| compound | space group | method | remark | top optical phonon [cm-1] |
|---|---|---|---|---|
| YAg | Pm-3m | PET-OMAD-S (machine-learned potential) | without LO-TO splitting | 126 |